DFT results

Formula, Space group, Theory, Twice the first moment of the Eliashberg function α²F(ω) [meV²], "Logarithmic average phonon frequency ω_log in r2SCAN, including any spin-orbit correction [meV]"
Al₆CuRu₅, Immm, r2SCAN, 134, 21.0